Calculated properties

DFT (r2SCAN) run on (111) orthorhombic RhBi4 surface in Fddd, #70 (remark: on the RhBi side of (111), next to Rh) finished: dissociative adsorption barrier of gas-phase CH4 (r2SCAN) = 0.68 eV, ΔE‡_diss(CH4*, r²SCAN) = 0.87 eV, energy of the CH4 dissociation transition state with the r2SCAN functional = 0.68 eV, adsorption energy ΔE_ads of CH4 dissociated into neighboring fragments, calculated with r2SCAN = 0.43 eV